Compound, Symmetry, Method, Median optical transition energy [eV]
Al6As5P, No. 146, HSE06+BSE, 4.495
AsF6K2Rb, No. 225, G0W0+BSE, 9.609
MgPb3Se3Te, No. 25, PBEsol, 2.442